## Si1 Ta1 in #119
SCAN results
cell volume V: 65.72 Å³
number of formula units Z: 2
volume per atom: 16.43 Å³

## SrCaTe2 in P4/mmm
PBEsol results
cell volume V: 134.8 Å³
number of formula units Z: 1
volume per atom: 33.71 Å³

## Cs1 Na1 O4 Os1 in #82
HSE06 results
cell volume V (14 atoms): 336.0 Å³

## Al1 Ga4 P5 in #119
MACE-MPA-0+D3(BJ) (machine-learned potential) results
cell volume V (20 atoms): 404.4 Å³

## Au3 Rb1 Si1 in #160
HISS results
cell volume V (hexagonal axes, 15 atoms): 351.1 Å³

## LaCuAl5 in P4/mmm
LDA results
cell volume V: 129.2 Å³
number of atoms in the cell: 7

## Ag5 Mg3 in #12
PBEsol results
cell volume V (16 atoms): 277.5 Å³
volume per atom: 17.34 Å³

## Mo1 Si8 W3 in #71
PBE results
cell volume V (24 atoms): 327.8 Å³

## O3 Pd1 Ra1 in #186
r2SCAN results
cell volume V (Z = 2): 158.1 Å³

## Cd1 Cs1 Na1 O2 in #12
HSE06 results
cell volume V: 382.5 Å³
number of formula units Z: 4

## Ag1 Rh2 Zn3 in #123
r2SCAN results
cell volume V: 84.00 Å³
number of formula units Z: 1

## Bi1 Ge2 Mg2 Sb3 in #5
r2SCAN results
cell volume V: 513.7 Å³
number of atoms in the cell: 16

## CaAgGa2Al in I-4m2
r2SCAN results
cell volume V (Z = 2): 198.7 Å³
volume per atom: 19.87 Å³

## B4 Ta1 Zn1 in #47
MACE-MPA-0 (machine-learned potential) results
remark: doubtful: it relaxed to a cell whose proportions differ from the given one's by over 8%
cell volume V (Z = 1): 56.38 Å³

## Ge1 Mo3 Nb3 Pb1 in #146
HISS results
cell volume V (hexagonal axes): 398.9 Å³
number of atoms in the cell: 24

## Al3 As4 In3 N2 in #156
LDA results
cell volume V: 245.1 Å³
number of atoms in the cell: 12

## Cu2 S3 Ti1 in #9
r2SCAN results
cell volume V: 446.2 Å³
number of formula units Z: 4

## Al1 As1 Ga1 Sb1 in #25
PBE results
cell volume V: 107.3 Å³
number of formula units Z: 1
volume per atom: 26.82 Å³

## Mg1 O6 Sr2 Te1 in #12
OFR2 results
cell volume V: 247.9 Å³
number of formula units Z: 2

## orthorhombic CsAgCl2
PET-OMat-S (machine-learned potential) results
cell volume V (Z = 4): 504.6 Å³

## Be1 Ge1 N2 in #33
r2SCAN+rVV10 results
cell volume V: 146.2 Å³
number of formula units Z: 4
volume per atom: 9.140 Å³

## Bi1 La1 O3 in #129
r2SCAN+D4 results
cell volume V: 170.0 Å³
number of formula units Z: 2

## PdSn4 in Ccce
LDA results
cell volume V (20 atoms): 460.0 Å³

## Al1 P2 Sc1 in #156
PBE results
cell volume V: 93.98 Å³
number of atoms in the cell: 4